formula  symmetry  case  functional  remark  result
(NH4)3Ti4O6F7  C2  -  HSE06  -  calculated bandgap 3.6 eV
K2TiO3  Cmcm  Nb on Ti's site  r2SCAN with HSE06 band edges  further charges may be stable  FWHM at room temperature of the luminescence from hole capture by a centre of charge 0 0.68 eV